Mn4NCl5 (C222) | r2SCAN+U+rVV10 | unit cell volume (Z = 2) 448.2 Å³
TaW7 (Cmmm) | PET-MAD-S 1.6 (machine-learned potential) | unit cell volume (Z = 2) 258.5 Å³
W2Ru3Ag3 (Amm2) | r2SCAN+SOC | unit cell volume (16 atoms) 246.2 Å³
W2ReS6O3 (Cmmm) | PBEsol | unit cell volume 535.1 Å³ | number of formula units Z 2
Ti2MoAl8Ni (P3m1) | r2SCAN | unit cell volume (Z = 1) 179.1 Å³
Ba2BN2H (Pnma) | r2SCAN | unit cell volume 470.6 Å³ | number of formula units Z 4
Ca2SeTe (R-3m) | MACE-MPA-0+D3(BJ) (machine-learned potential) | unit cell volume (hexagonal axes) 338.2 Å³ | number of formula units Z 3
HfZrPtTe6 (P3m1) | rVV10 | unit cell volume (Z = 1) 270.0 Å³
TiHfC2 (R-3m) | PET-OMAD-S (machine-learned potential) | unit cell volume (hexagonal axes) 133.1 Å³ | number of atoms in the cell 12
La4Rh2Zn5 (P2/m) | r2SCAN | unit cell volume (11 atoms) 258.8 Å³
zinc-blende CdTe (F-43m) | LDA | unit cell volume (8 atoms) 265.1 Å³
vacancy-ordered double perovskite Cs2TeI6 | rev-vdW-DF2 | unit cell volume 1594 Å³ | number of formula units Z 4
CaAuBi (P6_3mc) | r2SCAN+rVV10 | unit cell volume 154.0 Å³ | number of formula units Z 2
YOs3B2 (P6/mmm) | HSE06 | unit cell volume (6 atoms) 78.98 Å³ | volume per atom 13.16 Å³
CuAu-ordered In0.5Ga0.5Sb | PBE+D3 | unit cell volume (4 atoms) 129.0 Å³
InAlGa2As2P2 (Pm) | SCAN | unit cell volume 181.5 Å³ | number of formula units Z 1